DFT results

compound & symmetry & functional & result \\
\hline
Y$_{6}$Ga$_{6}$SeS$_{2}$ & C2/m & PET-MAD-S 1.6 (machine-learned potential) & unit cell volume (30 atoms) 646.8 Å³ \\
B2 TiRu & - & WC & unit cell volume 28.42 Å³; number of atoms in the cell 2 \\
Fe$_{2}$Pd & Immm & r²SCAN & unit cell volume (6 atoms) 79.44 Å³ \\
ZnBe$_{4}$Se$_{5}$ & I$\bar{4}$ & r²SCAN & unit cell volume (Z = 2) 363.8 Å³ \\